Simulation summary

DFT (r2SCAN) run on tetragonal Ce2WN4 (cerium tungsten nitride) (I4/mmm) finished: C11 = 406 GPa, C12 = 92.9 GPa, C13 = 117 GPa, C33 = 361 GPa, C44 = 99.0 GPa, C66 = 80.1 GPa
DFT (r2SCAN) run on tetragonal intermetallic SrPd4Al8 (I4/mmm) finished: C11 = 245 GPa, C12 = 57.4 GPa, C13 = 57.7 GPa, C33 = 237 GPa, C44 = 61.9 GPa, C66 = 63.2 GPa
DFT (r2SCAN) run on tetragonal intermetallic MgZr (P4/nmm) finished: C11 = 135 GPa, C12 = 12.4 GPa, C13 = 39.4 GPa, C33 = 75.5 GPa, C44 = 52.7 GPa, C66 = 6.8 GPa
DFT (r2SCAN) run on cubic NaBaIrH6 (sodium barium iridium hydride) (F-43m) finished: C11 = 64.2 GPa, C12 = 22.5 GPa, C44 = 12.7 GPa
DFT (r2SCAN) run on tetragonal intermetallic MgPd2Cu (P4/mmm) finished: C11 = 226 GPa, C12 = 61.4 GPa, C13 = 127 GPa, C33 = 143 GPa, C44 = 83.5 GPa, C66 = 33.7 GPa
DFT (r2SCAN) run on Ca4PtN (C2/c) finished: C44 = 21.4 GPa, C55 = 35.1 GPa, C66 = 19.2 GPa, C15 = 3.1 GPa, C25 = 5.1 GPa, C35 = -5.4 GPa
DFT (r2SCAN) run on tetragonal Ca4GaP (calcium gallium phosphide) (P4/mmm) finished: C11 = 65.0 GPa, C12 = 34.3 GPa, C13 = 12.2 GPa, C33 = 81.4 GPa, C44 = 16.9 GPa, C66 = 37.9 GPa
DFT (r2SCAN) run on SrCuAl3 (I4mm) finished: C11 = 135 GPa, C12 = 15.2 GPa, C13 = 50.4 GPa, C33 = 105 GPa, C44 = 55.0 GPa, C66 = 43.3 GPa
r2SCAN+U run on Ti2O2F3 (Cc) finished: C46 = -14.3 GPa
r2SCAN+rVV10 run on TlIBr (I4/mmm) finished: C11 = 22.7 GPa, C12 = 14.0 GPa, C13 = 3.6 GPa, C33 = 53.4 GPa, C44 = 0.9 GPa, C66 = 14.3 GPa
DFT (r2SCAN) run on orthorhombic intermetallic Zr2Ir3Pt3 (Pmmm) finished: C11 = 420 GPa, C12 = 186 GPa, C13 = 194 GPa, C22 = 420 GPa, C23 = 195 GPa, C33 = 413 GPa
r2SCAN+rVV10 run on C26H36N2O2 (P-1) finished: C45 = -4.0 GPa, C46 = 1.8 GPa, C56 = -0.5 GPa
r2SCAN+rVV10 run on triclinic Ba(AsF6)2 (P1) finished: C11 = 36.2 GPa, C12 = 15.5 GPa, C13 = 10.7 GPa, C22 = 41.0 GPa, C23 = 8.6 GPa, C33 = 32.2 GPa
r2SCAN+rVV10 run on monoclinic ordered Ba0.5Sr0.5As (Cm) finished: C46 = -5.3 GPa
r2SCAN+U run on monoclinic TaMoO5 (tantalum molybdenum oxide) (C2/c) finished: C46 = 14.1 GPa
DFT (r2SCAN) run on tetragonal intermetallic Y4AgGa3 (P4/mmm) finished: C11 = 127 GPa, C12 = 28.6 GPa, C13 = 56.8 GPa, C33 = 104 GPa, C44 = 51.1 GPa, C66 = 26.5 GPa
DFT (r2SCAN) run on Zr2Mn3Si4 (P21/c) finished: C44 = 89.0 GPa, C55 = 91.9 GPa, C66 = 120 GPa, C15 = -20.5 GPa, C25 = -6.2 GPa, C35 = 10.4 GPa
DFT (r2SCAN) run on AgZn6Al (P4/mmm) finished: C11 = 127 GPa, C12 = 80.3 GPa, C13 = 69.5 GPa, C33 = 134 GPa, C44 = 21.3 GPa, C66 = 45.4 GPa
DFT (r2SCAN) run on orthorhombic Zr6O11 (zirconium oxide) (Pmm2) finished: C11 = 332 GPa, C12 = 185 GPa, C13 = 59.3 GPa, C22 = 371 GPa, C23 = 67.9 GPa, C33 = 280 GPa
r2SCAN+rVV10 run on C12H16Br2CuN4O2 (P-1) finished: C45 = 0.6 GPa, C46 = 2.1 GPa, C56 = -0.5 GPa
r2SCAN+rVV10 run on orthorhombic intermetallic Sc3HfBi4 (Cmmm) finished: C11 = 123 GPa, C12 = 23.7 GPa, C13 = 69.8 GPa, C22 = 170 GPa, C23 = 23.5 GPa, C33 = 123 GPa
r2SCAN+rVV10 run on CsTmS2 (P63/mmc) finished: C11 = 89.9 GPa, C12 = 29.7 GPa, C13 = 27.6 GPa, C33 = 101 GPa, C44 = 28.2 GPa
DFT (r2SCAN) run on monoclinic intermetallic SrRuGa3 (C2/m) finished: C46 = 12.0 GPa
DFT (r2SCAN) run on orthorhombic intermetallic Pd6Cu2Ga (Fmmm) finished: C11 = 240 GPa, C12 = 162 GPa, C13 = 116 GPa, C22 = 201 GPa, C23 = 166 GPa, C33 = 242 GPa